Calculated properties

According to r²SCAN+rVV10, W$_{3}$MoSe$_{6}$S$_{2}$ (space group #156) has a vib. entropy (50 K) of 26 J/(mol K), a vib. entropy (100 K) of 95 J/(mol K), a vib. entropy (200 K) of 233 J/(mol K), a vib. entropy (298 K) of 336 J/(mol K), a vib. entropy (600 K) of 534 J/(mol K) and a vib. entropy (1000 K) of 684 J/(mol K).

According to r²SCAN, Y$_{12}$Ni$_{6}$Sn (space group #204) has an E_above_hull of 0.0 meV atom⁻¹, a cohesive energy of 4.62 eV per atom, a density of states at the Fermi energy of 0.86 per eV per atom, a γ$_{band}$ of 38.4 mJ/(mol K²), a crystal density of 5.54 g cm⁻³ and a formation enthalpy with spin-orbit coupling of -0.381 eV per atom.